At the LAK level, lautite (CuAsS) (Pnma) shows a computed electronic band gap of 0.16 eV.
At the r2SCAN level, YFe$_{3}$Al$_{9}$ (C2/m) shows an electric field gradient V$_{zz}$ at Y of -2.79 ×10²¹ V/m² and a η$_{Q}$(Y) of 0.83.
At the r2SCAN+rVV10 level, the (11$\bar{2}$1) Hf$_{2}$Fe$_{3}$Si surface (P6$_{3}$/mmc) shows a surface energy γ of 2.93 J m-2.
At the r2SCAN level, NbV2Mo3 (P4/mmm) shows a ratio of absorption cross-section to particle volume for a small sphere suspended in water at wavelengths of 400 to 700 nm of 11 μm²/μm³ and a ratio of absorption cross-section to particle volume for a small sphere suspended in water at wavelengths of 700 to 1350 nm of 3.8 μm²/μm³.
At the HSE06 level, Ru$_{Pt}$ in PtTe$_{2}$ (platinum ditelluride) (P$\bar{3}$m1) (1/9 substitution) shows an average DOS within approximately ±0.4 eV of the Fermi level of 0.222 states/eV per atom.
At the r2SCAN + SOC level, Na$_{2}$FeInO$_{4}$ (P2/m) shows a magnetocrystalline anisotropy constant of 0.18 MJ/m³.
According to r2SCAN with HSE06 band edges, W$_{Zn}$ in wurtzite-derived Zn$_{3}$WN$_{4}$ (Wyckoff position 4b at (0.25, 0.33, 0.5)) has a trap level E$_{t}$ − E$_{v}$ (+/0) of 2.55 eV, a trap depth E$_{c}$ − E$_{t}$ (+/0) of 1.30 eV, a trap level E$_{t}$ − E$_{v}$ (0/-) of 2.71 eV, a trap depth E$_{c}$ − E$_{t}$ (0/-) of 1.13 eV and a trap level E$_{t}$ − E$_{v}$ (-/2-) of 3.21 eV.
At the r2SCAN level, Ti2Co (I4/mmm) shows an E$_{f}$ of -0.28 eV per atom.
According to r2SCAN, In$_{2}$GeS$_{4}$ (Pnma) has a frequency of the strongest IR mode of 177 1/cm, an IR intensity of the most intense mode of 710 km/mol, a sum of infrared (IR) band intensities of 3293 km/mol and a max. polar LO freq. of 342 1/cm.
When Li2O (Fm-3m) is measured, the formation enthalpy is -142.4 kcal/mol (fluorite type, 298 K). According to rVV10, Li2O (Fm-3m) has an E$_{f}$ of -2.02 eV per atom.
According to r2SCAN+rVV10, BaCaMgSbP (Cmc2$_{1}$) has an energy separation between the two highest valence bands of 0.05 eV.
At the r2SCAN level, the (023) surface of AlTi2O5 (Cmcm) (ending in O over 2 O) shows a vacuum work function of 3.58 eV.
According to r2SCAN+U, scaled to measurement, MgZnI$_{4}$ (Pnma) (ion: Mn2+) has a Mn²⁺ emission energy (r2SCAN+U) of 1.84 eV.
At the PBEsol level, Sr2CaAu3Si6 (C2/m) (on the lattice of Sr2CaPd3Si6) shows a computed electronic band gap of 0.00 eV.
At the r2SCAN level, Ce$_{2}$CuO$_{2}$Se$_{2}$ (P4$_{2}$/nmc) shows a magnetic polarization J of 0.090 T and a degree of spin polarisation at the Fermi energy of 100 %.
According to r2SCAN, La3Ni2Si3 (Cmcm) has a CIELAB lightness of 73, a CIE 1976 a* coordinate of 0.00, a b* of 1 and a C* of 1.
According to r2SCAN+U, Mn4(P4O13)(PO4)(P2O7) (P-1) has a N$_{V}$ (300 K) of 1.2e+20 cm⁻³, an E(VB) − E(VB−1) in the spin channel of the valence-band maximum of 0.11 eV and an energy distance to the opposite-spin VBM of 0.62 eV.
According to r2SCAN+U+rVV10, MnScInBr6 (P312) has a B/G ratio of 2.68, a compressional wave velocity of 2.73 km/s, a transverse speed of sound of 1.36 km/s, an average acoustic velocity of 1.53 km/s, a Debye temperature T$_{D}$ of 144 K and a κ$_{ph}$,min of 0.30 W m⁻¹ K⁻¹.
At the HSE06 + SOC level, valence-band holes in BaSr$_{2}$Bi$_{2}$ (P$\bar{3}$m1) shows an absolute Seebeck coefficient S(T = 900 K) at doping level N = 1e+18 cm⁻³ of 592 μV/K, an absolute Seebeck coefficient S(T = 900 K) at doping level N = 1e+19 cm⁻³ of 458 μV/K, an absolute Seebeck coefficient S(T = 900 K) at doping level N = 1e+20 cm⁻³ of 270 μV/K and an absolute Seebeck coefficient S(T = 900 K) at doping level N = 1e+21 cm⁻³ of 120 μV/K.
According to HSE06 + SOC, valence-band holes in NaBC$_{6}$H$_{3}$F$_{5}$ (P2$_{1}$) has a maximum S²σ/τ at room temperature of 13 ×10¹⁰ W/(m K² s), a maximum S²σ/τ at 600 K of 17 ×10¹⁰ W/(m K² s) and a maximum S²σ/τ at 900 K of 16 ×10¹⁰ W/(m K² s).
According to r2SCAN + SOC, CB electrons in Ba$_{8}$Bi$_{4}$O$_{17}$ (P1) (remark: The undoped crystal's own electrons and holes change the coefficient by 10 μV/K or more up to 10¹⁸ per cm³ at 900 K, and the second set's often at heavier doping and lower temperature too. Those values hang on the gap, and on giving electrons and holes the same relaxation time. r2SCAN usually makes a gap too narrow. HSE06 gives these bands a gap of 1.60 eV) has an absolute Seebeck coefficient S(T = 300 K) at doping level N = 1e+18 cm⁻³ of -497 μV/K, an absolute Seebeck coefficient S(T = 300 K) at doping level N = 1e+19 cm⁻³ of -300 μV/K, an absolute Seebeck coefficient S(T = 300 K) at doping level N = 1e+20 cm⁻³ of -126 μV/K and an absolute Seebeck coefficient S(T = 300 K) at doping level N = 1e+21 cm⁻³ of -17 μV/K.
At the r2SCAN+rVV10 shifted to the HSE06 gap level, Na2AgSbCl8 (P2/m) shows a n(0) of 1.89, an ε$_{inf}$ of 3.58, a 589 nm refractive index of 1.85, an optical anisotropy Δn in the long-wavelength limit of 0.242, a Δn(589 nm) of 0.129 and an E$_{onset}$ (direct absorption, α = 1/μm) of 1.30 eV.
According to r2SCAN, SrPd4P2 (P42/mnm) has an incompressibility of 123 GPa.
According to r2SCAN, Zr5O2 (C2/c) has a ρ of 6.77 g/cc, an E$_{hull}$ (compound itself excluded from the hull) of 6 meV/atom, a crystal binding energy relative to isolated atoms of 6.58 eV per atom and an electronic DOS g(E$_{F}$) of 0.34 per eV per atom.
At the r2SCAN+rVV10 level, CaSb3O4Br3 (I4mm) shows an electron effective mass m* of 0.36 m_e.
Experiment gives unstrained Mn3Ge (phase not stated) a band gap of 0 eV (a metal, no gap). According to PBEsol, Mn$_{3}$Ge (P6$_{3}$/mmc) (+2.4% axial strain along [1$\bar{1}$00] at fixed cross-section) has a computed electronic band gap of 0.00 eV.
At the HSE06 level, a neutral Cu vacancy (site 1 of 3) in PtCu6 (R-3m) (28-atom cell, Cu-rich) (remark: doubtful: it includes the strain energy of another functional's geometry) shows a formation enthalpy of 0.83 eV.
According to r2SCAN + SOC, electrons in LaYO3 (Ibca) has an absolute Seebeck coefficient S(T = 300 K) at doping level N = 1e+18 cm⁻³ of -432 μV/K, an absolute Seebeck coefficient S(T = 300 K) at doping level N = 1e+19 cm⁻³ of -240 μV/K, an absolute Seebeck coefficient S(T = 300 K) at doping level N = 1e+20 cm⁻³ of -87 μV/K and an absolute Seebeck coefficient S(T = 300 K) at doping level N = 1e+21 cm⁻³ of -22 μV/K.
At the r2SCAN+rVV10 level, RbCeS2 (R-3m) shows a one-dimensional rms displacement of Rb atoms at 0 K of 0.051 Å, a one-dimensional rms displacement of Ce atoms at 0 K of 0.036 Å and a one-dimensional rms displacement of S atoms at 0 K of 0.054 Å.
According to PBEsol, Sc$_{2}$TeSe (R3m) has an incompressibility of 82 GPa.
According to r2SCAN+rVV10, TlInSe2 (R-3m) has a modulus of rigidity (G) of 23 GPa and a Young's modulus E of 59 GPa.
At the r2SCAN level, Ca2Ge7O16 (P-4b2) shows an electron polaron coupling constant α of 1.79, an electron polaron binding energy of 125 meV, a conduction-band polaron mass of 0.54 m_e and a mean energy of the longitudinal polar phonons of 68 meV.